Calculated properties

With PBEsol, we obtain for Ta2AlCo5 (C222, no. 21) a magnetic moment per atom of 0.2 μB/atom.

With r2SCAN, we obtain for InAl2N3 (Cc) (remark: signs depend on the cell's orientation) a piezoelectric matrix element e31 (stress-charge form) of 0.29 C/m2, a piezoelectric matrix element e32 (stress-charge form) of 0.31 C/m2, a piezoelectric matrix element e33 (stress-charge form) of -0.68 C/m2 and a piezoelectric matrix element e35 (stress-charge form) of -0.03 C/m2.

Calculations on rhombohedral AgBiSe2 (R-3m, no. 166) with r2SCAN yield an energy separation ΔE to the next valence band of 0.49 eV.

Calculations on BiFe2SnO6 (P1, no. 1) with r2SCAN+U yield an elastic constant C45 of -2.0 GPa, an elastic constant C46 of -10.5 GPa and an elastic constant C56 of 1.0 GPa.

Calculations on HgBe4Se2Te3 (R3m, no. 160) with PBEsol yield a theoretical direct band gap of 0.201 eV.

Calculations on PbFCl-type HoSF with r2SCAN yield a number of 5d electrons per holmium atom in filled states of 1.5, a holmium 5d band centre (filled states only, valence band top at zero) of -4.04 eV, a number of 3p electrons per sulfur atom in filled states of 4.7, a sulfur 3p band centre (filled states only, valence band top at zero) of -1.91 eV, a number of 2p electrons per fluorine atom in filled states of 5.6 and a fluorine 2p band centre (filled states only, valence band top at zero) of -6.05 eV.

Calculations on an orthorhombic V2MoO8(010)/cubic ZnS(110) stack with r2SCAN+rVV10 with HSE06 band edges yield a valence-band edge of V2MoO8 above that of ZnS of -1.13 eV and a conduction-band edge of V2MoO8 above that of ZnS of -2.58 eV.

Calculations on SrNbAsO6 (P312, no. 149) with r2SCAN yield an electron Fröhlich coupling constant of 3.57, an electron polaron binding energy of 190 meV, an electron polaron effective mass of 1.7 mₑ and a mean longitudinal optical phonon energy of 53 meV.